Simulation summary

Within PBEsol, rhombohedral Al1 N2 Sc1 (R3m, no. 160) is found to have a lowest Γ-point phonon frequency excluding acoustic modes (imaginary reported as negative) of 69.54 cm⁻¹, an average linear thermal expansion coefficient at room temperature of 3.484 ppm/°C, a linear thermal expansion coefficient perpendicular to the c axis at room temperature of 3.981 ppm/°C, a c-axis coefficient of thermal expansion (CTE) at room temperature of 2.491 ppm/°C, a Grüneisen parameter at room temperature of 0.751 and a constant-pressure heat capacity (Cp) at room temperature of 69.08 J/(mol K).
monoclinic Ge1 Te4 Y4 (C2/m, no. 12) was studied in r2SCAN+rVV10, where its vibrational entropy at 50 K equals 48.6 J/(mol K), its vibrational entropy at 100 K equals 143.1 J/(mol K), its vibrational entropy at 200 K equals 277.2 J/(mol K), its vibrational entropy at 298 K equals 362.7 J/(mol K), its vibrational entropy at 600 K equals 516.6 J/(mol K) and its vibrational entropy at 1000 K equals 630.9 J/(mol K).
Within r2SCAN, La2Co2SiC (Immm) is found to have a distance to the convex hull of 6 meV atom⁻¹, an E_coh of 5.36 eV atom⁻¹, a DOS at the Fermi level of 0.56 per eV per atom, a Sommerfeld parameter γ from the bare DOS at EF of 7.98 mJ/(mol K²) and a crystallographic density Dx of 6.56 g/cm3.
A 2D form of P1 Se2 Ti2 (two monolayers in the same orientation, selenium above titanium) was studied in PBEsol+DMFT, where its electronic specific heat coefficient equals 5.260 mJ/(mol K²).
Zr3Ti (Imm2) was studied in r2SCAN, where its distance to the convex hull equals 61 meV atom⁻¹, its E_coh equals 5.38 eV atom⁻¹, its DOS at the Fermi level equals 0.93 per eV per atom, its Sommerfeld parameter γ from the bare DOS at EF equals 8.76 mJ/(mol K²) and its crystallographic density Dx equals 6.07 g/cm3.
monoclinic Al2 In1 N4 Sc1 (P2/m, no. 10) was studied in PBEsol, where its lowest Γ-point phonon frequency excluding acoustic modes (imaginary reported as negative) equals 152.0 cm⁻¹, its mean electronic dielectric constant ε∞ equals 7.629, its average linear thermal expansion coefficient at room temperature equals 8.518 ppm/°C, its Grüneisen parameter at room temperature equals 1.866, its constant-pressure heat capacity (Cp) at room temperature equals 150.72 J/(mol K) and its third-law entropy at 298.15 K equals 123.68 J/(mol K).
trigonal C1 Ga1 Nb1 V1 (P-3m1, no. 164) was studied in r2SCAN, where its distance to the convex hull equals 35 meV atom⁻¹, its E_coh equals 5.95 eV atom⁻¹, its DOS at the Fermi level equals 0.57 per eV per atom, its Sommerfeld parameter γ from the bare DOS at EF equals 5.36 mJ/(mol K²) and its crystallographic density Dx equals 7.10 g/cm3.
La3YSn2 (Ibam) was studied in r2SCAN, where its distance to the convex hull equals 26 meV atom⁻¹, its E_coh equals 4.47 eV atom⁻¹, its DOS at the Fermi level equals 0.69 per eV per atom, its Sommerfeld parameter γ from the bare DOS at EF equals 9.78 mJ/(mol K²), its crystallographic density Dx equals 6.13 g/cm3 and its ΔEf with SOC equals -0.732 eV atom⁻¹.
Within PET-OMAD-S (machine-learned potential), Cu3In2RhO6 (C2/m) is found to have an average linear thermal expansion coefficient at room temperature of 7.214 ppm/°C, a Grüneisen parameter at room temperature of 1.134, a constant-pressure heat capacity (Cp) at room temperature of 239.0 J/(mol K) and a third-law entropy at 298.15 K of 273.0 J/(mol K).
Within r2SCAN+rVV10, hexagonal Al1 Te2 Y6 (P-62m, no. 189) is found to have a distance to the convex hull of 37 meV atom⁻¹, an E_coh of 4.68 eV atom⁻¹, a DOS at the Fermi level of 0.73 per eV per atom, a Sommerfeld parameter γ from the bare DOS at EF of 15.48 mJ/(mol K²), a crystallographic density Dx of 5.42 g/cm3 and a ΔEf with SOC of -0.804 eV atom⁻¹.
cubic Ge13 Si4 (Fd-3m, no. 227) (temperature: 300) was studied in self-consistent phonons (a learned potential corrected by r2SCAN, on DFT's structure as the potential relaxed it when warm), where its lattice vibrational entropy at room temperature (SCPH, ML force field corrected to r2SCAN) equals 483 J/(mol K), its minimum T with no imaginary phonon modes (SCPH + r²SCAN-corrected MLIP) equals 0.0 K and its anharmonicity score at room temperature for classical nuclei from SCPH with an r²SCAN-corrected ML potential equals 0.15.
cubic C1 Cl3 Gd3 (I4132, no. 214) was studied in r2SCAN, where its vibrational entropy at 50 K equals 24.5 J/(mol K), its vibrational entropy at 100 K equals 78.4 J/(mol K), its vibrational entropy at 200 K equals 168.7 J/(mol K), its vibrational entropy at 298 K equals 231.0 J/(mol K), its vibrational entropy at 600 K equals 348.6 J/(mol K) and its vibrational entropy at 1000 K equals 436.8 J/(mol K).
Within PBEsol+DMFT, tetragonal Cr1 Nb4 W1 (P4/mmm, no. 123) is found to have an electronic specific heat coefficient of 19.542 mJ/(mol K²).
trigonal C4 Hf2 Mo1 Si1 (P3m1, no. 156) (uniaxial ε_[1-100] = +2.25%, ε⊥ = 0) was studied in PBEsol+DMFT, where its electronic specific heat coefficient equals 5.856 mJ/(mol K²).
monoclinic Cd1 P1 Sb1 (C2, no. 5) was studied in r2SCAN+rVV10, where its vibrational entropy at 50 K equals 20.4 J/(mol K), its vibrational entropy at 100 K equals 48.0 J/(mol K), its vibrational entropy at 200 K equals 88.2 J/(mol K), its vibrational entropy at 298 K equals 115.2 J/(mol K), its vibrational entropy at 600 K equals 165.6 J/(mol K) and its vibrational entropy at 1000 K equals 203.4 J/(mol K).
rhombohedral Mg2 Ni1 O6 W1 (R3, no. 146) was studied in r2SCAN+U, where its heat capacity Cv at 50 K equals 18 J/(mol K), its heat capacity Cv at 100 K equals 63 J/(mol K), its heat capacity Cv at 200 K equals 142 J/(mol K), its heat capacity Cv at 298 K equals 185 J/(mol K), its heat capacity Cv at 600 K equals 229 J/(mol K) and its heat capacity Cv at 1000 K equals 242 J/(mol K).